First-principles data

Formula, Space group, System, Theory, Remark, Result
Pt8Ga2Si, C2/m, -, r²SCAN, -, Re εr at 633 nm wavelength -2.5; absorptive part ε2 of the complex permittivity for 633 nm light 23
Fe9O10, P-1, -, the RPA on the spins' coupling (on r2SCAN+U's orbitals), -, energy of antiparallel relative to parallel spins in the random phase approximation -39 meV per magnetic atom
Ni7Sc3P4, C2/m, "neutral Ni vacancy (V_{Ni}) (site 4 of 4), 28-atom supercell, referenced to the pure elements", LDA, doubtful: it includes the strain energy of another functional's geometry, formation energy E_f 1.63 eV
CuNiZrSi2, I-4m2, -, PBEsol, -, electron-phonon resistivity at 300 K 12.0 uOhm cm
AlPtCoRu, F-43m, -, SOGGA, -, electronic DOS in a window of about ±0.2 eV centered on the Fermi energy 0.971 states/eV per atom; average electron speed at the Fermi level 1.778 10⁵ m/s; spin polarization ratio near the Fermi energy 16.05 %; highest spin moment of any atom 1.180 Bohr magnetons
GaZnAgSe3, Cm, -, r2SCAN+rVV10, -, vibrational contribution to the free energy at 50 K 26 meV per atom; vibrational contribution to the free energy at 100 K 20 meV per atom; vibrational contribution to the free energy at 200 K -5 meV per atom; vibrational contribution to the free energy at 298 K -40 meV per atom; vibrational contribution to the free energy at 600 K -192 meV per atom; vibrational contribution to the free energy at 1000 K -454 meV per atom
ZnCd2O3, Imm2, mobile holes (h⁺), r2SCAN + spin-orbit coupling, "The undoped crystal's own electrons and holes change the coefficient by 10 μV/K or more up to 10¹⁸ per cm³ at 300 K, up to 10²⁰ at 600 K and up to 10²⁰ at 900 K, and the second set's often at heavier doping and lower temperature too. Those values, of which some even have their sign reversed, hang on the gap, and on giving electrons and holes the same relaxation time. r2SCAN usually makes a gap too narrow. HSE06 gives these bands a gap of 1.25 eV", (S²σ/τ)_max at T = 300 K 19 ×10¹⁰ W/(m K² s); (S²σ/τ)_max at T = 600 K 50 ×10¹⁰ W/(m K² s); (S²σ/τ)_max at T = 900 K 75 ×10¹⁰ W/(m K² s)
Re3Te8Cl3, P21212, -, r2SCAN+rVV10, -, energy above hull (E_hull) 0.0 meV per atom; cohesive energy of the solid 3.78 eV atom⁻¹; theoretical density 6.70 g/cm^3; SOC-corrected formation energy -0.336 eV atom⁻¹
TaTiSi2, Amm2, -, PET-MAD-S 1.6 (machine-learned potential), -, enthalpy of formation -0.66 eV atom⁻¹
MgHg3Te4, R3m, "(11-20) surface, 4.6 Å film", HSEsol, -, E_vac − E_CBM 3.46 eV
BaSr3Ga2, Pmc21, -, r²SCAN, -, principal component of the electric field gradient at the barium site 9.93 ×10²¹ V/m²; (Vxx − Vyy)/Vzz at the Ba site 0.52; magnitude of the Ba quadrupole coupling constant 56.6 MHz; highest Ba NQR frequency 29.6 MHz
Co2TaGa, Fm-3m, elements: metals, r²SCAN, -, lowest formation energy of an AB + BA antisite defect pair 2.09 eV